Simulation summary

| compound | space group | method | result |
|---|---|---|---|
| VMoNi6 | Pmm2 | r²SCAN | Mo quadrupolar coupling constant CQ (absolute value) 1.50 MHz; highest NQR transition frequency for Mo 0.413 MHz |
| Li(O₂)₄ | R-3m | r2SCAN+rVV10 | bulk modulus K 23 GPa |